BEEF-vdW predicts that GdB$_6$ (space group Pm-3m) (remark: in its own antiferromagnetic order) has a total magnetic moment per formula unit of 0.00 μB. r2SCAN gives Sn$_2$Zr (space group Fddd) a total magnetic moment per formula unit of 0.00 μB. r2SCAN+rVV10 gives CoMnSe$_2$ (space group P-4m2) (remark: doubtful: it relaxed to a cell whose proportions differ from the given one's by over 8%; other calculations of this phase find no net moment) a total magnetic moment per formula unit of 7.31 μB. r2SCAN gives RuInSr$_3$O$_6$ (space group R-3c) (remark: the magnetic order is undecided) a total magnetic moment per formula unit of 1.00 μB. r2SCAN gives Pd$_2$Ni (space group Immm) a total magnetic moment per formula unit of 1.6 μB. r2SCAN gives MoTi$_5$Zr$_3$ (space group P-62m) a total magnetic moment per formula unit of 0.13 μB. r2SCAN predicts that Cu$_2$Ni (space group C2/m) has a total magnetic moment per formula unit of 0.00 μB. vdW-DF-cx gives FeCa$_3$N$_3$ (space group Cmcm) (remark: other calculations of this phase find no net moment) a total magnetic moment per formula unit of 2.16 μB. r2SCAN predicts that Rh$_3$Y (space group P6$_3$/mmc) has a total magnetic moment per formula unit of 0.00 μB. PBE gives RhYAs (space group P-62m) a total magnetic moment per formula unit of 0.00 μB. r2SCAN predicts that Pt$_2$VMg (space group P4/mmm) has a total magnetic moment per formula unit of 0.00 μB. r2SCAN+U predicts that MnCdLi$_2$F$_6$ (space group R3) (remark: the magnetic order is undecided) has a total magnetic moment per formula unit of 5.0 μB.